Simulation summary

Formula, Theory, Remark, Result
La/a-HfSiO4, r2SCAN with HSE06 band edges, a learned potential made the glass; doubtful, EF − Ev at the interface 5.052 eV
AuBa/a-HfO2, r2SCAN with HSE06 band edges, a learned potential made the glass; doubtful, EF − Ev at the interface 4.59 eV
amorphous In2Zn2O5 on GaN, r2SCAN with hybrid band edges, a learned potential made the glass, valence-band offset (GaN minus In2Zn2O5) 0.862 eV
film of Cu on InGaAs2(110), r2SCAN with HSE06 band edges, this method failed a lab check: a barrier's change between two contacts on one III–V crystal; this method failed a lab check: a barrier's change between two nitrides or other such compounds on Si or Ge, EF − Ev at the interface 0.551 eV